DFT results

| compound | space group | method | result |
|---|---|---|---|
| monoclinic Sc3Y2P3 | C2/m | r2SCAN+rVV10 | volume of the unit cell (16 atoms) 378.6 Å³ |
| tetragonal ZnHg2Cd2Te5 | I-4m2 | r2SCAN | volume of the unit cell (20 atoms) 679.8 Å³; volume per atom 33.99 Å³ |